Calculated properties

Ti2CuAlB6 [Pmmm], no spin | r2SCAN | bulk modulus 220 GPa
TiTaN2 [P-6m2] | r2SCAN | bulk modulus 320 GPa
BiSb5Se3Te6 [Cm] | PET-OMAD-S+D3(BJ) (machine-learned potential) | bulk modulus 47 GPa
Rb2CaSnPo4 [I-42m] | r2SCAN+rVV10 | bulk modulus 17 GPa
IrB2 (iridium diboride) [P6_3/mmc] | r2SCAN | bulk modulus 295 GPa
NbMnCo2 [Fm-3m] | r2SCAN | bulk modulus 189 GPa
delafossite copper indium oxide [R-3m] | PBEsol | bulk modulus 135 GPa
BN (boron nitride) [F-43m], at 6 GPa | PBEsol | bulk modulus 407 GPa; vs measured: BN (cubic, F-43m) at ambient pressure: bulk modulus = 369 GPa
ordered Hf0.25Zr0.75N [P4/mmm] | r2SCAN | bulk modulus 267 GPa
NiCuAl [P3m1] | SevenNet-0 (machine-learned potential) | bulk modulus 146 GPa
Ti6GaSn [P-3m1] | PBE | bulk modulus 117 GPa
HfAu2In [Fm-3m] | PBEsol | bulk modulus 149 GPa
MoGeC2 [R3m] | PET-MAD-S 1.6 (machine-learned potential) | bulk modulus 182 GPa
Li4ClF3 [Pm-3m] | PBEsol | bulk modulus 55 GPa
ordered Cs0.5K0.5CrTe2 [R-3m] | r2SCAN | bulk modulus 35 GPa
FeSi-type ruthenium monosilicide [P2_13] | PBEsol | bulk modulus 231 GPa